Computed values

r2SCAN+rVV10 gives AsBa2GaN (space group P21/m) an abs(CQ) for As of 86.3 MHz, a highest pure quadrupole resonance frequency of arsenic of 49.0 MHz, a N-site Vzz of 3.03 ×10²¹ V/m², an asymmetry parameter of the electric field gradient at N of 0.85, an abs(CQ) for N of 1.50 MHz and a highest pure quadrupole resonance frequency of nitrogen of 1.44 MHz. r2SCAN+U gives K2MgNp3O12 (space group P-1) an abs(CQ) for Mg of 4.08 MHz and a highest pure quadrupole resonance frequency of magnesium of 1.20 MHz. r2SCAN+rVV10 predicts that AsBi (space group R3m) has an abs(CQ) for As of 20.2 MHz and a highest pure quadrupole resonance frequency of arsenic of 10.1 MHz. DFT (r2SCAN) gives Sr4Pd4Al (space group P42/n) an abs(CQ) for Pd of 107 MHz, a highest pure quadrupole resonance frequency of palladium of 29.9 MHz, an Al-site Vzz of 2.52 ×10²¹ V/m², an asymmetry parameter of the electric field gradient at Al of 0.00, an abs(CQ) for Al of 8.92 MHz and a highest pure quadrupole resonance frequency of aluminum of 2.68 MHz. DFT (r2SCAN) predicts that ordered Zr0.5Ti0.5B2 (space group P6/mmm) has an abs(CQ) for Ti of 9.91 MHz, a highest pure quadrupole resonance frequency of titanium of 2.12 MHz, a B-site Vzz of 0.21 ×10²¹ V/m², an asymmetry parameter of the electric field gradient at B of 0.00, an abs(CQ) for B of 0.201 MHz and a highest pure quadrupole resonance frequency of boron of 0.101 MHz. DFT (r2SCAN) gives Co3MnSi4 (space group R3) an abs(CQ) for Co of 46.3 MHz and a highest pure quadrupole resonance frequency of cobalt of 9.88 MHz. DFT (r2SCAN) predicts that Al2BRu2Sr (space group P4/mmm) has an abs(CQ) for Ru of 86.7 MHz, a highest pure quadrupole resonance frequency of ruthenium of 24.5 MHz, an Al-site Vzz of -0.47 ×10²¹ V/m², an asymmetry parameter of the electric field gradient at Al of 0.00, an abs(CQ) for Al of 1.67 MHz and a highest pure quadrupole resonance frequency of aluminum of 0.500 MHz. DFT (r2SCAN) gives CoLa5Zn2 (space group Pbam) an abs(CQ) for Zn of 11.1 MHz and a highest pure quadrupole resonance frequency of zinc of 3.33 MHz. DFT (r2SCAN) predicts that InLiMgMo3O12 (space group P-1) has an abs(CQ) for Mg of 2.99 MHz, a highest pure quadrupole resonance frequency of magnesium of 0.850 MHz, an In-site Vzz of -4.10 ×10²¹ V/m², an asymmetry parameter of the electric field gradient at In of 0.92, an abs(CQ) for In of 76.5 MHz and a highest pure quadrupole resonance frequency of indium of 11.8 MHz. r2SCAN+rVV10 gives CsEuMgSe3 (space group Cmcm) an abs(CQ) for Mg of 5.03 MHz and a highest pure quadrupole resonance frequency of magnesium of 1.43 MHz. DFT (r2SCAN) predicts that Au6Ba2GeSb (space group C2/m) has an abs(CQ) for Ge of 24.6 MHz, a highest pure quadrupole resonance frequency of germanium of 3.79 MHz, a Sb-site Vzz of 23.3 ×10²¹ V/m², an asymmetry parameter of the electric field gradient at Sb of 0.63, an abs(CQ) for Sb of 306 MHz and a highest pure quadrupole resonance frequency of antimony of 86.0 MHz. DFT (r2SCAN) predicts that Co2Ni (space group Cmcm) has an abs(CQ) for Ni of 1.18 MHz and a highest pure quadrupole resonance frequency of nickel of 0.657 MHz. r2SCAN+rVV10 predicts that Ca2InNSr (space group P4/mmm) has an abs(CQ) for Ca of 9.30 MHz, a highest pure quadrupole resonance frequency of calcium of 1.99 MHz, an In-site Vzz of -12.0 ×10²¹ V/m², an asymmetry parameter of the electric field gradient at In of 0.84, an abs(CQ) for In of 224 MHz and a highest pure quadrupole resonance frequency of indium of 35.1 MHz. r2SCAN+rVV10 predicts that CsLaTeCl2 (space group Cmcm) has an abs(CQ) for La of 73.9 MHz, a highest pure quadrupole resonance frequency of lanthanum of 15.8 MHz, a Te-site Vzz of -13.4 ×10²¹ V/m², an asymmetry parameter of the electric field gradient at Te of 0.01, a Cl-site Vzz of 1.92 ×10²¹ V/m² and an asymmetry parameter of the electric field gradient at Cl of 0.18. DFT (r2SCAN) gives RbKUO4 (space group I4mm) an abs(CQ) for K of 1.11 MHz, a highest pure quadrupole resonance frequency of potassium of 0.555 MHz, a U-site Vzz of 38.5 ×10²¹ V/m² and an asymmetry parameter of the electric field gradient at U of 0.00. DFT (r2SCAN) gives Nb2VZn (space group P4/mmm) an abs(CQ) for V of 2.00 MHz, a highest pure quadrupole resonance frequency of vanadium of 0.428 MHz, a Zn-site Vzz of -2.04 ×10²¹ V/m², an asymmetry parameter of the electric field gradient at Zn of 0.00, an abs(CQ) for Zn of 6.02 MHz and a highest pure quadrupole resonance frequency of zinc of 1.81 MHz.